DFT results

Q: What does r²SCAN+rVV10 give for indium monotelluride (space group I4/mmm)?
A: The cell volume V (8 atoms) is 236.4 Å³.

Task: estimate the r²SCAN+rVV10 result for Sr$_{11}$Sb$_{10}$ (space group Immm).
Answer: unit cell volume (Z = 4) 2859 Å³

Q: What does PBEsol give for AlB2-type yttrium diboride (space group P6/mmm)?
A: The cell volume (Z = 1) is 35.48 Å³.

Q: What does HSE06 give for Sr$_{2}$Bi$_{2}$O$_{7}$ (space group C2/m)?
A: The conventional cell volume (22 atoms) is 427.1 Å³.

Q: What does r2SCAN give for Sc3IrPd2 (space group P4/mmm)?
A: The cell volume V (Z = 1) is 104.4 Å³.

Q: What does r²SCAN+rVV10 give for Ba$_{7}$SrTi$_{8}$O$_{24}$ (space group R3m)?
A: The volume of the conventional unit cell (hexagonal axes, 120 atoms) is 1525 Å³.

Q: What does r2SCAN give for Mo$_{3}$Ag (space group Immm)?
A: The unit cell volume is 128.0 Å³ and the number of atoms in the cell is 8.

Q: What does MACE-MPA-0 (machine-learned potential) give for WP2 (space group Cmc21)?
A: The unit cell volume is 175.2 Å³ and the number of atoms in the cell is 12.

Task: estimate the SevenNet-l3i5 (machine-learned potential) result for Bi2NiAlO6 (space group P4/mmm).
Answer: unit cell volume (Z = 1) 109.9 Å³

Q: What does rigid-ion Morse (force field) give for SnGe$_{2}$SiO$_{8}$ (space group Cmm2)?
A: The volume of the conventional unit cell is 233.6 Å³ and the number of formula units Z is 2.

Task: estimate the r²SCAN+rVV10 result for Ca$_{3}$PBr$_{3}$ (space group Pm$\bar{3}$m).
Answer: cell volume 198.7 Å³, number of atoms in the cell 7 and volume per atom 28.38 Å³

Q: What does PBE give for ErCrO4 (space group I41/amd)?
A: The volume of the unit cell is 315.6 Å³ and the number of formula units Z is 4.

Task: estimate the r²SCAN+rVV10 result for NaCaPt2P2 (space group P-6m2).
Answer: unit cell volume 117.5 Å³, number of atoms in the cell 6 and volume per atom 19.58 Å³

Task: estimate the PET-OMat-S (machine-learned potential) result for MgSnSTe (space group P4/mmm).
Answer: unit-cell volume 104.4 Å³, number of formula units Z 1 and volume per atom 26.11 Å³

Q: What does PET-OMAD-S+D3(BJ) (machine-learned potential) give for MoWSe$_{4}$ (space group P$\bar{6}$m2)?
A: The conventional cell volume is 112.5 Å³ and the number of atoms in the cell is 6.

Q: What does r2SCAN give for Ba$_{2}$Mn$_{2}$O$_{5}$ (space group Ama2)?
A: The volume of the unit cell is 522.4 Å³, the number of formula units Z is 4 and the volume per atom is 14.51 Å³.

Q: What does r²SCANh give for CaZn$_{2}$N$_{2}$ (space group P$\bar{3}$m1)?
A: The volume of the conventional unit cell (5 atoms) is 61.05 Å³.

Task: estimate the r²SCAN+SOC result for TiAuGa$_{2}$ (space group P4/mmm).
Answer: unit cell volume (Z = 1) 63.29 Å³

Task: estimate the r²SCAN+rVV10 result for C$_{4}$H$_{6}$O$_{6}$Zn (space group P2$_{1}$/c).
Answer: cell volume V 295.5 Å³, number of atoms in the cell 34 and volume per atom 8.690 Å³

Q: What does r2SCAN give for zircon-type yttrium arsenate (space group I4$_{1}$/amd)?
A: The unit cell volume is 314.4 Å³, the number of formula units Z is 4 and the volume per atom is 13.10 Å³.

Q: What does r2SCAN give for KV$_{3}$S$_{6}$ (space group P$\bar{6}$2m)?
A: The conventional cell volume is 219.4 Å³ and the number of formula units Z is 1.

Task: estimate the PET-OMat-S (machine-learned potential) result for Ga$_{5}$P$_{3}$As$_{2}$ (space group C2).
Answer: cell volume V 439.3 Å³, number of atoms in the cell 20 and volume per atom 21.96 Å³

Q: What does LDA give for Ca$_{2}$SeTe (space group P$\bar{6}$m2)?
A: The unit cell volume is 110.4 Å³, the number of atoms in the cell is 4 and the volume per atom is 27.60 Å³.

Q: What does r2SCAN give for Rh$_{8}$Co (space group I4/mmm) (remark: not the ground state)?
A: The volume of the conventional unit cell (Z = 2) is 242.7 Å³ and the volume per atom is 13.48 Å³.